Calculated properties

Formula & Symmetry & Theory & Remark & Result \\
\hline
Lu$_2$GeO$_5$ & P2$_1$/c, No. 14 & r2SCAN meta-GGA & - & average Bader volume per Lu atom 11.8 Å^3; average Bader volume per Ge atom 8.1 Å^3; average Bader volume per O atom 14.2 Å^3 \\
La-Y-Ag-Zn compound LaYAgZn & P4mm, No. 99 & r2SCAN meta-GGA & - & density of electronic states at ε$_F$ 0.68 per eV per atom \\
Na$_7$Al$_3$O$_8$ (sodium aluminum oxide) & P$\bar{1}$, No. 2 & r2SCAN meta-GGA & - & single-crystal elastic constant C44 44.8 GPa; single-crystal elastic constant C55 31.6 GPa; single-crystal elastic constant C66 44.6 GPa; single-crystal elastic constant C14 -3.5 GPa; single-crystal elastic constant C15 -4.6 GPa; single-crystal elastic constant C16 7.8 GPa \\
Ca$_3$CoScO$_6$ (calcium cobalt scandium oxide) & R$\bar{3}$c, No. 167 & r²SCAN+U & - & highest polar longitudinal optical phonon frequency 674 cm^-1 \\
CaNi$_4$O$_8$ (calcium nickel oxide) & R$\bar{3}$m, No. 166 & r²SCAN+U & - & ε$_{misfit}$ (best symmetry-preserving match on α-Al₂O₃(0001)) 12.7 %; minimum lattice-matching area on a sapphire(0001) substrate at 2% tolerance 74 Å²; misfit strain for the best simple symmetry-preserving match to Co(0001) 12.7 %; ε$_{misfit}$ (best simple match on α-Al₂O₃(0001)) 12.7 % \\
Ca$_5$Sb$_3$ (calcium antimonide) & P6$_3$/mcm, No. 193 & DFT (PBEsol) & the magnetic order is undecided & largest atomic magnetic moment 0.05 μB; μ_0M_s 0.03 T; abs((N_↑ − N_↓)/(N_↑ + N_↓)) at E$_F$ 23 % \\
Ti-Co-Al compound TiCo$_2$Al$_3$ & P4/mmm, No. 123 & r2SCAN meta-GGA & - & average Bader volume per Ti atom 13.0 Å^3; average Bader volume per Co atom 19.0 Å^3; average Bader volume per Al atom 8.8 Å^3 \\
NaLiSeO$_4$ & I$\bar{4}$, No. 82 & HSE06 hybrid DFT & - & wavenumber of the lowest-lying optical phonon at the Brillouin zone centre (negative if imaginary) 126.3 cm^-1 \\